Simulation summary

We ran HSE06 hybrid DFT on a BaIn₂As₂(0 0 1) slab [P2/m] (terminated by In over As, from the bulk band edges) and found that its surface EA is 2.8 eV.